Q: What does r2SCAN+U+rVV10 give for Tl2AgCuCl6 (I4/mmm)?
A: The net magnetic moment is 0.00 μB per formula unit.

Task: estimate the rev-vdW-DF2 result for NaV2O4 (C2/c).
Answer: net magnetic moment 0.00 μB per formula unit

Q: What does r²SCAN give for Zr21S8 (I4/m)?
A: The net magnetic moment is 0.00 μB per formula unit.

Task: estimate the GGA-PBEsol result for L10 CoPd.
Answer: net magnetic moment 2.24 μB per formula unit

Q: What does GGA-PBEsol give for D019 WCo3 (remark: other calculations of this phase find no net moment)?
A: The net magnetic moment is 0.77 μB per formula unit.

Q: What does r2SCAN+rVV10 give for LiMn3S4F2 (P-3m1)?
A: The net magnetic moment is 12.0 μB per formula unit.

Task: estimate the GGA-PBE result for LuCo4B4 (P42/nmc).
Answer: net magnetic moment 0.00 μB per formula unit

Task: estimate the r²SCAN result for Hf3O4 (P21).
Answer: net magnetic moment 0.00 μB per formula unit

Q: What does r²SCAN give for Tb2Ni2Al (Cmmm) (remark: 4f moments left out)?
A: The net magnetic moment is 0.00 μB per formula unit.

Q: What does r2SCAN+rVV10 give for GaAl3As4 (P-43m)?
A: The net magnetic moment is 0.00 μB per formula unit.

Task: estimate the r2SCAN+U result for Fe3SbO4(AsO4)2 (P1).
Answer: net magnetic moment 0.00 μB per formula unit

Q: What does r²SCAN give for Rh2CuBi (Fm-3m)?
A: The net magnetic moment is 0.17 μB per formula unit.

Task: estimate the r2SCAN+U result for Gd2MoO6 (I41/acd).
Answer: net magnetic moment 0.00 μB per formula unit

Q: What does mBEEF give for Li2MgCoF6 (R3) (remark: another spin order may be lower)?
A: The net magnetic moment is 3.0 μB per formula unit.

Task: estimate the r2SCAN+rVV10 result for NaSrCdInS4 (P2/m).
Answer: net magnetic moment 0.00 μB per formula unit

Task: estimate the GGA-PBEsol result for EuAgSeF (P4/nmm).
Answer: net magnetic moment 6.96 μB per formula unit

Task: estimate the GGA-PBE result for Ag2MgHfO4 (C2/c).
Answer: net magnetic moment 0.00 μB per formula unit

Task: estimate the r²SCAN result for Mn4FeAl5 (P4/mmm) (remark: other calculations of this phase find no net moment).
Answer: net magnetic moment 10.59 μB per formula unit

Q: What does r2SCAN+rVV10 give for Mn2CN2O2 (C2/m)?
A: The net magnetic moment is 0.00 μB per formula unit.

Q: What does SCAN give for Fe2N (Pbcn) (remark: other calculations of this phase find no net moment)?
A: The net magnetic moment is 3.81 μB per formula unit.

Task: estimate the r2SCAN+rVV10 result for KCeZnTe3 (Cmcm).
Answer: net magnetic moment 0.00 μB per formula unit

Task: estimate the HSE result for CuHg2GaS4 (Cm).
Answer: net magnetic moment 0.00 μB per formula unit

Task: estimate the r²SCAN result for LuPdB (P63/mmc).
Answer: net magnetic moment 0.23 μB per formula unit

Task: estimate the r²SCAN result for rock-salt MgS (Fm-3m).
Answer: net magnetic moment 0.00 μB per formula unit